Mg2Al3O6 (#217), gap: G0W0; the Bethe-Salpeter equation (on r2SCAN's bands, from G0W0's gap), with any spin-orbit correction; optical gap (first bright exciton, SOC-corrected): 3.26 eV